Calculations on Cu2TiTe3 [C2/m] with r²SCAN yield a partial DOS of Cu 3d states at E_F per eV and Cu atom of 0.007, a partial DOS of Ti 3d states at E_F per eV and Ti atom of 0.14, a partial DOS of Te 5s states at E_F per eV and Te atom of 0.001 and a partial DOS of Te 5p states at E_F per eV and Te atom of 0.014.

With r²SCAN, we obtain for CaY2In3 [P4/mmm] a partial DOS of Ca 3d states at E_F per eV and Ca atom of 0.33, a partial DOS of Y 4d states at E_F per eV and Y atom of 1.03, a partial DOS of In 5s states at E_F per eV and In atom of 0.038 and a partial DOS of In 5p states at E_F per eV and In atom of 0.27.

Calculations on Pd7SbTe2 [I4/mmm] with r²SCAN yield a partial DOS of Pd 4d states at E_F per eV and Pd atom of 0.37, a partial DOS of Sb 5s states at E_F per eV and Sb atom of 0.087, a partial DOS of Sb 5p states at E_F per eV and Sb atom of 0.60, a partial DOS of Te 5s states at E_F per eV and Te atom of 0.072 and a partial DOS of Te 5p states at E_F per eV and Te atom of 0.53.

Calculations on B1 TbSb with r²SCAN+rVV10 yield a partial DOS of Tb 5d states at E_F per eV and Tb atom of 0.13, a partial DOS of Sb 5s states at E_F per eV and Sb atom of 0.00 and a partial DOS of Sb 5p states at E_F per eV and Sb atom of 0.093.